Simulation summary

At the r2SCAN+U shifted to the HSE06 gap level, GaVMoO₆ (space group P4₂nm, no. 102) shows a calculated onset–gap separation (E_onset − E_gap) of 0.21 eV, an energy at which direct absorption first reaches 10 per micrometre of 3.01 eV, an optical absorption coefficient for vertical transitions at a wavelength of 589 nm of 1.9 per μm and an ideal solar cell efficiency for a 0.5 μm thick absorber with direct absorption only of 20.0 %.

According to PBEsol+DMFT, Sc₃NbN₄ (space group Cmmm, no. 65) has a maximum PM-phase persistent d-shell moment of 0.120 μB, an instantaneous d-shell moment (maximum over sites) of 1.575 μB and a mass enhancement factor of 1.065.

According to r2SCAN+U, Li₂Fe₃VO₈ (space group R3̄m, no. 166) has a ΔE_f of -1.95 eV/atom.

According to r2SCAN+rVV10, NaAgMgI₄ (space group Imma, no. 74) has a formation energy relative to the convex hull of 39 meV per atom, an E_coh of 2.69 eV/atom, a ρ_calc of 4.60 g/cm³ and an energy of formation including the spin-orbit interaction of -0.966 eV/atom.

At the r2SCAN+rVV10 level, tetragonal K₂PtCl₄(111) deposited on cubic Si(100) shows a work of separation (WoS) of 0.640 J/m^2, a shortest nearest-neighbour distance across the interface of 2.16 Å and an interface dipole Δ of -1.04 eV.

According to DFT (r2SCAN), SrMg₉Ga₂ (space group I4₁/amd, no. 141) (remark: metallic, and in good metals electrons carry most of the heat) has a B/G ratio of 1.76, a speed of longitudinal sound waves of 5.13 km s⁻¹, a shear sound velocity of 2.91 km s⁻¹, an average speed of sound of 3.24 km s⁻¹, a θ_Debye of 338 K and a theoretical minimum κ_L of 0.75 W/mK.

According to DFT (r2SCAN), La₂Cu₁₅Ag₂ (space group R3̄m, no. 166) has a mean net atomic charge of La from Bader analysis of 1.53 e, a mean net atomic charge of Cu from Bader analysis of -0.18 e and a mean net atomic charge of Ag from Bader analysis of -0.19 e.

At the r2SCAN+rVV10 level, CSe2 (space group P42/mnm) (at 6 GPa) shows a lowest optical phonon frequency at Γ (imaginary shown as negative) of 65.19 cm^-1.

At the r2SCAN shifted to the HSE06 gap + spin-orbit coupling level, LaH2At (space group Pmmn) shows a calculated onset–gap separation (E_onset − E_gap) of 0.50 eV, an energy at which direct absorption first reaches 10 per micrometre of 2.79 eV, an optical absorption coefficient for vertical transitions at a wavelength of 589 nm of 0.00 per μm and an ideal solar cell efficiency for a 0.5 μm thick absorber with direct absorption only of 9.0 %.

At the DFT (r2SCAN) level, SrCoSi₂ (space group Cmcm, no. 63) shows a hyperbolic bandwidth of 0.00 eV and a mean imaginary dielectric constant ε₂ due to interband transitions at wavelengths of 800 to 2500 nm of 26.

According to DFT (r2SCAN), a Pb dopant on a Si site (site 8 of 10) in SnGeSi₁₀ (space group Pmm2, no. 25) (site fraction 1/20) has a unit-cell parameter a of 3.968 Å, a b-axis lattice constant of 3.942 Å, a cell parameter along the c axis of 16.90 Å, a ⟨d_NN⟩ (dopant site, 4-fold coordination) of 2.681 Å and a relative change in volume per atom of 2.913 %.

According to DFT (PBEsol), ScTiN₂ (space group R3̄m, no. 166) has a shear modulus of 193 GPa and a Young's modulus of 463 GPa.

According to DFT (r2SCAN), Y₅B (space group P2₁/c, no. 14) has a ρ_calc of 4.39 g/cm³, a formation energy with respect to competing phases of 23 meV per atom, an E_coh of 4.60 eV/atom and a total DOS at the Fermi energy of 0.82 per eV per atom.

At the DFT (r2SCAN) level, Co₂Pt₃O₈ (space group P4₃32, no. 212) shows a shear modulus of 47 GPa and a Young's modulus of 126 GPa.

According to r2SCAN+U+rVV10, CsTiI₃ (space group C2/c, no. 15) has an rms vibrational amplitude of I in the a direction at 298 K of 0.163 Å, an rms displacement of I along the b axis at 298 K of 0.161 Å and an rms vibrational amplitude of iodine in the c direction at 298 K of 0.182 Å.

According to r2SCAN+rVV10, K₆CdTe₄ (space group P6₃mc, no. 186) has a minimum Cd–Te interatomic distance of 2.86 Å and a minimum K–Te interatomic distance of 3.40 Å.